Computed values

| compound | symmetry | system | functional | result |
|---|---|---|---|---|
| tetragonal At5 K4 Tl1 | I4/mmm | - | r2SCAN+rVV10 | formation enthalpy -1.30 eV per atom |
| cubic magnesium silver antimonide (MgAgSb) | F-43m | - | r2SCAN+rVV10 | frequency of the highest phonon mode 241 cm^-1; average phonon wavenumber 131 cm^-1; equivalent Debye temperature for the first phonon frequency moment 251 K; maximum phonon gap 24 cm^-1; zero-point energy (ZPE) 24.4 meV atom⁻¹; constant-volume specific heat (Cv, 298 K) 0.283 J/g·K |
| monoclinic As1 Cs3 Te3 | C2/m | - | r2SCAN+rVV10 shifted to the HSE06 gap | calculated onset energy in excess of the band gap Eg 0.04 eV; optical absorption edge at 10 μm⁻¹ (direct transitions only) 2.64 eV; α at 589 nm (direct transitions only) 6.9 per μm; η_max of an ideal 0.5 μm thick solar cell (direct transitions only) 23.3 % |
| rhombohedral yttrium indium hafnium telluride (Y3In3HfTe8) | R-3m | - | r2SCAN+rVV10 | N(EF) including spin-orbit coupling 0.06 per eV per atom |
| orthorhombic yttrium aluminum germanide (Y2AlGe3) | Pnma | - | r2SCAN meta-GGA | bulk modulus K 78 GPa |
| tetragonal Rh3Ga2Al intermetallic | P4/mmm | - | r2SCAN meta-GGA | average imaginary part of the interband relative permittivity (800–2500 nm) 19 |
| Li2CN2(101) [I4/mmm] on InSe(0001) [P-6m2] | - | - | r2SCAN+rVV10 | work of separation 0.25 J m-2; shortest film–substrate distance 2.73 Å; interface dipole Δ -0.05 eV |
| monoclinic ordered In0.25Al0.75P0.5As0.5 | Cm | (010)-oriented surface, film 6.0 angstroms in thickness | N12-SX | CBM depth below vacuum 4.73 eV |
| tetragonal potassium hexabromoselenate(IV) (K2SeBr6) | P4/mnc | S replacing Br, 4e site (0, 0, 0.24) | r2SCAN+rVV10 with HSE06 band edges | (0/-1) CTL above the VBM 1.16 eV; (0/-1) CTL below the CBM 1.32 eV |
| FeNiAu2 | P4mm | Pd substituting for Ni, 1 in 8 | HSE06 hybrid DFT | density of states N(E) averaged over approximately EF ± 0.4 eV 0.307 states/eV per atom; spin polarization near the Fermi level -29.43 %; total spin magnetic moment of the cell 32.01 μ_B; largest local spin magnetic moment μ_spin 3.444 μ_B |
| orthorhombic yttrium rhodium antimonide (Y2RhSb) | Pnma | (101)-oriented surface | r2SCAN meta-GGA | work function φ 3.67 eV |
| triclinic ordered Al1.5Ga0.5Te5 | P1 | - | r2SCAN+D3(BJ) | formation enthalpy -0.35 eV per atom |